{"compound": "diplatinum silicide", "space_group": "I4/mmm, No. 139", "method": "MACE-MPA-0 (machine-learned potential)", "remark": "doubtful", "unit-cell volume [Å³]": 93.68, "number of formula units Z": 2}
{"compound": "scheelite-type lithium gadolinium tetrafluoride", "method": "DFT (PBEsol)", "unit-cell volume [Å³]": 295.7, "number of formula units Z": 4}
{"compound": "scandium(III) oxide", "space_group": "R-3c, No. 167", "method": "DFT (r2SCAN)", "unit-cell volume (hexagonal axes) [Å³]": 353.5, "number of formula units Z": 6}
{"compound": "ordered KMg0.5Zn0.5F3", "space_group": "Fm-3m, No. 225", "method": "DFT (r2SCAN)", "unit-cell volume [Å³]": 517.1, "number of atoms in the cell": 40, "volume per atom [Å³]": 12.93}
{"compound": "V2S3Te", "space_group": "P3m1", "method": "PBE+D3(BJ)", "unit-cell volume [Å³]": 108.9, "number of formula units Z": 1}
{"compound": "Mo3Co4Sn2", "space_group": "P-3m1", "method": "DFT (PBEsol)", "unit-cell volume (9 atoms) [Å³]": 125.8}
{"compound": "Cu2HfSSe2", "space_group": "C2/m, No. 12", "method": "DFT (r2SCAN)", "unit-cell volume (Z = 4) [Å³]": 484.0}
{"compound": "CsLiSO", "space_group": "P3m1, No. 156", "method": "DFT (PBE)", "unit-cell volume [Å³]": 209.2, "number of formula units Z": 2}
{"compound": "PaTc3C", "space_group": "Pm-3m, No. 221", "method": "DFT (r2SCAN)", "unit-cell volume (Z = 1) [Å³]": 73.15}
{"compound": "K2Fe4O7", "space_group": "P-31m, No. 162", "method": "DFT (PBE)", "unit-cell volume (13 atoms) [Å³]": 162.4}
{"compound": "La-326", "space_group": "I4/mmm, No. 139", "method": "DFT (PBEsol)", "unit-cell volume [Å³]": 294.1, "number of formula units Z": 2}
{"compound": "PaTc", "space_group": "Pm-3m, No. 221", "method": "DFT (PBE)", "unit-cell volume [Å³]": 40.68, "number of formula units Z": 1}
{"compound": "beta-Ca3Al2N4", "method": "DFT (PBE)", "unit-cell volume [Å³]": 486.7, "number of atoms in the cell": 36}
{"compound": "Ga2InAl2N5", "space_group": "Cm", "method": "DFT (PBEsol)", "unit-cell volume [Å³]": 191.5, "number of formula units Z": 2}
{"compound": "La3Mn2N3P2", "space_group": "I4/mmm, No. 139", "method": "hybrid DFT (HSE06)", "unit-cell volume [Å³]": 311.9, "number of atoms in the cell": 20}
{"compound": "Ca2OS", "space_group": "R-3m, No. 166", "method": "DFT (r2SCAN)", "unit-cell volume (hexagonal axes) [Å³]": 218.3, "number of formula units Z": 3, "volume per atom [Å³]": 18.19}
{"compound": "Mg2SiGeSb4", "space_group": "I-4, No. 82", "method": "DFT (PBEsol)", "unit-cell volume [Å³]": 487.6, "number of formula units Z": 2, "volume per atom [Å³]": 30.48}
{"compound": "Ba3LaCd4", "space_group": "P4/mmm, No. 123", "method": "DFT (r2SCAN)", "unit-cell volume (Z = 1) [Å³]": 286.6}
{"compound": "Na3BrF2", "space_group": "P-3m1, No. 164", "method": "DFT (PBEsol)", "unit-cell volume [Å³]": 99.22, "number of atoms in the cell": 6}
{"compound": "SrCu2Al", "space_group": "P63/mmc, No. 194", "method": "DFT (PBEsol)", "unit-cell volume (8 atoms) [Å³]": 165.2}
{"compound": "rhombohedral double perovskite Ba2BiSbO6", "method": "hybrid DFT (HSE06)", "unit-cell volume (hexagonal axes, 30 atoms) [Å³]": 469.2}
{"compound": "TiZnAl2", "space_group": "P4/mmm, No. 123", "method": "DFT (r2SCAN)", "unit-cell volume (4 atoms) [Å³]": 60.16, "volume per atom [Å³]": 15.04}
{"compound": "NiAl5", "space_group": "Amm2, No. 38", "method": "DFT (PBEsol)", "unit-cell volume [Å³]": 176.9, "number of atoms in the cell": 12}
{"compound": "Pt3Ni3GeSi5", "space_group": "P4mm", "method": "DFT (PBEsol)", "unit-cell volume (Z = 1) [Å³]": 158.3}
{"compound": "Hf2Pt3Se10", "space_group": "P-3m1, No. 164", "method": "PBE+D3(BJ)", "unit-cell volume (15 atoms) [Å³]": 326.6}
{"compound": "TlCu2NbS4", "space_group": "Pbcm", "method": "r²SCAN+rVV10", "unit-cell volume (Z = 4) [Å³]": 721.6, "volume per atom [Å³]": 22.55}
{"compound": "Ti2TaO2N3", "space_group": "Cmcm", "method": "hybrid DFT (HSE06)", "unit-cell volume (32 atoms) [Å³]": 375.4, "volume per atom [Å³]": 11.73}
{"compound": "Hf2ZrC2", "space_group": "R-3m, No. 166", "method": "DFT (r2SCAN)", "unit-cell volume (hexagonal axes) [Å³]": 227.9, "number of formula units Z": 3}
{"compound": "ZrNi2P2", "space_group": "I4/mmm, No. 139", "method": "DFT (PBEsol)", "unit-cell volume [Å³]": 127.1, "number of atoms in the cell": 10}
{"compound": "Pd2Al", "space_group": "I4/mcm, No. 140", "method": "DFT (PBEsol)", "unit-cell volume [Å³]": 174.5, "number of atoms in the cell": 12}
{"compound": "yttrium oxide sulfide", "space_group": "Amm2, No. 38", "method": "DFT (r2SCAN)", "unit-cell volume (Z = 2) [Å³]": 177.1}
{"compound": "BiFe2SbO6", "space_group": "Cm", "method": "DFT (PBE)", "unit-cell volume (Z = 2) [Å³]": 288.4}